{"formula": "ordered Mg0.25Zn0.75O", "sg": "Cm, monoclinic", "xc": "r2SCAN for the defects, against the other code's G0W0 band edges", "p-type doping limit above G0W0's valence-band top [eV]": 0.77, "n-type doping limit below G0W0's conduction-band bottom [eV]": -1.47}